First-principles data

Q: What does perturbation theory (r2SCAN) give for As1 Hg1 P1 (space group Pna2₁) (temperature: 600, bands: hse06, carriers: holes, doping: 19)?
A: The ε∞ (AMSET input) is 13.0.

Task: estimate the perturbation theory (r2SCAN) result for Sc1 Se2 Te2 Y1 (space group P2₁/c) (temperature: 600, bands: hse06, carriers: electrons, doping: 19).
Answer: ε∞ (AMSET input) 16.8

Task: estimate the perturbation theory (r2SCAN) result for S2 Sc2 Se2 Te3 Y2 (space group P1̄) (temperature: 600, bands: hse06, carriers: holes, doping: 19).
Answer: ε∞ (AMSET input) 20.4